DFT results

formula  symmetry  theory  result
monoclinic SnTeI₆  C2/m  r2SCAN+rVV10  convex hull distance ΔE_hull 45 meV/atom; energy of cohesion 2.09 eV atom⁻¹; density of states at the Fermi level 0.04 per eV per atom; bare Sommerfeld coefficient 0.80 mJ/(mol K²); D_calc 5.21 g/cm^3; ΔH_f (incl. SOC) -0.245 eV atom⁻¹
tetragonal Mg₂Ru₂Ge  P4/mbm  r2SCAN  convex hull distance ΔE_hull 27 meV/atom; energy of cohesion 4.22 eV atom⁻¹; density of states at the Fermi level 0.46 per eV per atom; bare Sommerfeld coefficient 5.45 mJ/(mol K²); D_calc 6.46 g/cm^3
trigonal Ba₃ScTa₂O₉  P3̄m1  r2SCAN  convex hull distance ΔE_hull 16 meV/atom; energy of cohesion 6.82 eV atom⁻¹; density of states at the Fermi level 0.21 per eV per atom; bare Sommerfeld coefficient 7.5 mJ/(mol K²); D_calc 7.67 g/cm^3; ΔH_f (incl. SOC) -3.378 eV atom⁻¹
orthorhombic BiCuS  Pnma  r2SCAN  convex hull distance ΔE_hull 75 meV/atom; energy of cohesion 3.21 eV atom⁻¹; density of states at the Fermi level 0.03 per eV per atom; bare Sommerfeld coefficient 0.21 mJ/(mol K²); D_calc 7.06 g/cm^3; ΔH_f (incl. SOC) -0.148 eV atom⁻¹
alpha-Ti₂Be₁₇  -  r2SCAN, harmonic  high-to-low edge ratio of the lowest-lying vibrational band gap at the r2SCAN level (1 if no gap opens) 1.26; E_ZPE (r2SCAN) 93.3 meV/atom; vibrational entropy S_vib at 298 K (r2SCAN) 190 J/(mol K)
orthorhombic La₂GdMg₃Pt₂Au  Amm2  r2SCAN  convex hull distance ΔE_hull 5 meV/atom; energy of cohesion 4.41 eV atom⁻¹; density of states at the Fermi level 0.69 per eV per atom; bare Sommerfeld coefficient 14.67 mJ/(mol K²); D_calc 8.66 g/cm^3; ΔH_f (incl. SOC) -0.872 eV atom⁻¹
tetragonal PdAuAl₄  P4/mmm  r2SCAN  convex hull distance ΔE_hull 12 meV/atom; energy of cohesion 4.21 eV atom⁻¹; density of states at the Fermi level 0.35 per eV per atom; bare Sommerfeld coefficient 4.92 mJ/(mol K²); D_calc 6.45 g/cm^3; ΔH_f (incl. SOC) -0.587 eV atom⁻¹
Ca2Zn7  R-3m  r2SCAN  convex hull distance ΔE_hull 6 meV/atom; energy of cohesion 1.88 eV atom⁻¹; density of states at the Fermi level 0.31 per eV per atom; bare Sommerfeld coefficient 6.48 mJ/(mol K²); D_calc 5.56 g/cm^3